Simulation summary

Task: estimate the r2SCAN+rVV10 result for VHf3S4Te4 [P3m1] (+2.4% shear strain between [11-20] and [0001]).
Answer: τ 0.156 GPa